Calculated properties

ZnSi₂₂P₆H₆ in R-3; r2SCAN; total spin moment per formula unit: 0.00 μB
Th₂Pd in I4/mcm; rev-vdW-DF2; net moment: 0.00 μB/formula unit
Rb2PdSe2 in Immm; r2SCAN+rVV10; total spin moment: 0.00 μB/formula unit
Be₂SnSiSb₄ in I-4; r2SCAN; net moment per formula unit: 0.00 μB
ZnGeTeO6 in P42nm; r2SCAN; net magnetic moment: 0.00 μB per formula unit
Nd₂FeCo₁₇Si₈ in Fmmm; r2SCAN (remark: 4f moments left out); total magnetic moment: 22.95 μB per formula unit
MoSi2 in Pnma; r2SCAN; net moment per formula unit: 0.00 μB
NbCo₂Si in Fm-3m; vdW-DF2; net magnetic moment: 1.80 μB per formula unit
Co2NiCu in P4mm; WC; total magnetization per formula unit: 3.67 Bohr magnetons
BaAg₂Sn₂ in I4/mmm; r2SCAN; net magnetic moment: 0.00 μB/formula unit
CaNiCu₄ in P-6m2; r2SCAN; total magnetic moment: 0.00 μB per formula unit
AgSbSe₂ in Pnma; r2SCAN+rVV10; total magnetic moment: 0.00 μB/formula unit
Zn(HSO4)2 in P21/c; r2SCAN; magnetic moment: 0.00 μB per formula unit
KNbSe₂ in P6₃/mmc; r2SCAN+rVV10; magnetic moment: 0.00 μB/formula unit
Ba2PdH in Fd-3m; r2SCAN; net moment per formula unit: 0.00 μB
Na₅AgTe₃ in Imm2; PBEsol; net moment per formula unit: 0.00 μB
LiSr₄(PO₄)₃ in I-42d; r2SCAN; magnetic moment per formula unit: 0.00 μB
La₂Rh₄FeBi₃ in P-4m2; rMGGAC (remark: not the ground state); magnetic moment: 3.49 μB/formula unit
Ba₂RuFeS₆ in Fm-3m; PBEsol+SOC (remark: another spin order may be lower); total magnetic moment: 5.47 μB/formula unit
Sc₆IrCo in I4/mmm; PBEsol (remark: another spin order may be lower); magnetic moment: 1.87 μB per formula unit
AuXeF₅ in Cm; r2SCAN+D4; total magnetization per formula unit: 0.00 Bohr magnetons
AlO(NO₃) in Pnma; r2SCAN; net magnetic moment: 0.00 μB/formula unit
GeSe₂ in P-3m1; r2SCAN+rVV10; total spin moment per formula unit: 0.00 μB
ZrTiMn3Ni in R3; r2SCAN; total spin moment per formula unit: 3.17 μB
RaCeO₃ in R-3c; r2SCAN; magnetic moment: 0.00 μB/formula unit
Ni₈ScB₁₅O₃₂ in P1; r2SCAN+U; magnetic moment per formula unit: 0.00 μB
RbFeCl4 in Cc; r2SCAN+U+rVV10; total spin moment: 0.00 μB per formula unit
Sc₃CoPd₂ in P4/mmm; LDA+SOC; magnetic moment: 0.00 μB/formula unit
Fe4SbP10 in R3m; PBE (remark: another spin order may be lower); total spin moment: 7.71 μB/formula unit
CoAs₃O₉ in Cc; PBE+U; total magnetization per formula unit: 0.00 Bohr magnetons
Cs4BaI6 in R-3c; SCAN; magnetic moment: 0.00 μB per formula unit
CuScSnS₃ in Cmc2₁; r2SCAN+rVV10; magnetic moment: 0.00 μB per formula unit